Simulation summary

* La5RuAg4 [P4/mmm]: r2SCAN meta-GGA number of 4d electrons per silver atom in filled states 9.7, band center ε_4d − EF of occupied Ag states -5.09 eV
* F6MgNiPd [P4_2nm, no. 102]: r2SCAN+U conduction-band density-of-states effective mass 12 mₑ, effective density of states for electrons at T = 300 K 1.1e+21 cm⁻³, separation between the lowest conduction band and the next one of the same spin 0.00 eV, effective mass of holes 3.2 mₑ, hole DOS effective mass 9.2 mₑ, effective valence band density of states (300 K) 7.1e+20 cm⁻³
* Tl2CuF4 [I4/mmm]: r2SCAN meta-GGA conduction-band density-of-states effective mass 3.9 mₑ, effective density of states for electrons at T = 300 K 2e+20 cm⁻³, separation between the lowest conduction band and the next one of the same spin 1.82 eV, effective mass of holes 1.8 mₑ, hole DOS effective mass 3.8 mₑ, effective valence band density of states (300 K) 1.8e+20 cm⁻³
* K2Na(CO3)(HCO3)·2H2O [Pnma, no. 62]: r2SCAN+rVV10 energy above hull (E_hull) 2 meV atom⁻¹, cohesive energy Ec 4.50 eV atom⁻¹, ρ_calc 2.12 g/cm^3
* C2Hf4PSi [P-6m2, no. 187]: r2SCAN meta-GGA N(EF) including spin-orbit coupling 0.31 per eV per atom, cohesive energy including spin-orbit coupling 6.96 eV atom⁻¹
* Ca2HfMnO6 [P2_1/c, no. 14]: r2SCAN+U energy above hull (E_hull) 5 meV atom⁻¹, ρ_calc 5.92 g/cm^3, E_form (SOC) -3.143 eV atom⁻¹
* Mg2Pd3P [R-3m]: r2SCAN meta-GGA imaginary part of the dielectric constant due to interband transitions at 3 eV 9.4, imaginary part of the dielectric constant due to interband transitions at 5 eV 5.4
* AuCrGa2Rh4 [P4/mmm, no. 123]: r2SCAN+SOC rhodium orbital moment m_orb for S ∥ c 0.009 μB, μ_orb of Rh (spins ∥ a) 0.011 μB
* CuNiTiZn [F-43m, no. 216]: r2SCAN meta-GGA dNN(Ni–Zn) 2.54 angstrom, dNN(Ti–Cu) 2.54 angstrom, dNN(Ti–Ni) 2.54 angstrom
* PtSTe/WSe2 van der Waals heterostructure: HSE06 with r2SCAN's spin-orbit shift calculated Eg(WSe2) 1.720 eV, calculated Eg(PtSTe) 1.230 eV
* CCl3F3Si [C2/m, no. 12], at 3 GPa: HSE12 calculated minimum vertical band gap 8.206 eV
* GaMg2N4P [Pmn2_1, no. 31], N self-interstitial: r2SCAN with HSE06 band edges photoluminescence linewidth at 300 K for recombination of a valence-band hole with the defect in charge state -1 0.68 eV
* CaNi8Sn4Sr [I422, no. 97]: r2SCAN meta-GGA Ca quadrupolar coupling constant CQ (absolute value) 4.86 MHz, highest zero-field quadrupole resonance frequency of the Ca nuclei 1.04 MHz, Vzz(Ni) -2.02 ×10²¹ V/m², EFG asymmetry parameter η at the Ni site 0.42, Ni quadrupolar coupling constant CQ (absolute value) 7.89 MHz, highest zero-field quadrupole resonance frequency of the Ni nuclei 4.06 MHz
* BiInS3 [Pnma], (001) surface, 13.0 Å film: GGA-PBEsol γ_surf 0.1 J m-2
* C7H12N6 [P-1, no. 2]: HSE06 hybrid DFT calculated bandgap 3.5 eV
* Ca4Al3CrSiBO14 [P1]: r2SCAN+U dNN(B–O) 1.41 angstrom, dNN(Si–O) 1.60 angstrom, dNN(Cr–O) 1.70 angstrom, dNN(Al–O) 1.71 angstrom, dNN(Ca–O) 2.35 angstrom